DFT results

monoclinic intermetallic PtAg2Ga8 in No. 12 was studied in r²SCAN, where its electrons per atom (filled shells, Pt 5d) equals 8.9, its band centre from the Fermi level (filled shells, Pt 5d) equals -4.46 eV, its electrons per atom (filled shells, Ag 4d) equals 9.7, its band centre from the Fermi level (filled shells, Ag 4d) equals -5.61 eV, its electrons per atom (filled shells, Ga 4s) equals 1.2 and its band centre from the Fermi level (filled shells, Ga 4s) equals -6.41 eV.
Within r²SCAN, tetragonal Pd4Au3Sb (palladium gold antimonide) in No. 139 is found to have an electrons per atom (filled shells, Pd 4d) of 9.4, a band centre from the Fermi level (filled shells, Pd 4d) of -2.80 eV, an electrons per atom (filled shells, Au 5d) of 9.7, a band centre from the Fermi level (filled shells, Au 5d) of -4.23 eV, an electrons per atom (filled shells, Sb 5s) of 1.6 and a band centre from the Fermi level (filled shells, Sb 5s) of -10.26 eV.